Simulation summary

MnRhP (space group P4/nmm) was studied in r2SCAN+rVV10, where its total spin moment per formula unit equals 3.32 μB. Within DFT (r2SCAN), Y3UN4 (space group I4/mmm) is found to have a total spin moment per formula unit of 1.81 μB. Within DFT (r2SCAN), Sr3SnOSe4 (space group Immm) is found to have a total spin moment per formula unit of 0.00 μB. Within DFT (r2SCAN), SrAg2SiTe4 (space group I222) is found to have a total spin moment per formula unit of 0.00 μB. Within DFT (r2SCAN), K4NpO5 (space group P-1) is found to have a total spin moment per formula unit of 0.00 μB. Mn4GaAlC2 (space group P-6m2) was studied in DFT (r2SCAN), where its total spin moment per formula unit equals 0.00 μB. Within DFT (r2SCAN), Ta15SnGeC14 (space group P21/m) is found to have a total spin moment per formula unit of 0.00 μB. Within DFT (r2SCAN), SrAuBi (space group P-6m2) is found to have a total spin moment per formula unit of 0.00 μB. Within DFT (r2SCAN), CdCr2SnO6 (space group R3) (remark: other calculations of this phase find no net moment) is found to have a total spin moment per formula unit of 6.0 μB. Within DFT (r2SCAN), Ti4Rh3 (space group I4/mmm) is found to have a total spin moment per formula unit of 0.00 μB. Ta7Os2Sn (space group R-3m) was studied in DFT (r2SCAN), where its total spin moment per formula unit equals 0.00 μB. Co3Cu2 (space group R-3m) was studied in hybrid DFT (HSE06) (remark: another spin order may be lower), where its total spin moment per formula unit equals 5.63 μB.